Compound	Symmetry	Case	Theory	Vibrational entropy at 600 K by SCPH in a learned potential [J/(mol K)]	Minimum T with no imaginary phonon modes (SCPH + MLIP) [K]	MLIP-based SCPH anharmonicity σ at T = 600 K excluding zero-point fluctuations
Na3AsTe4	I-43m	temperature: 600	PET-MAD, anharmonic (SCPH), on a structure that the potential relaxed and DFT didn't	511.2	0.0	0.45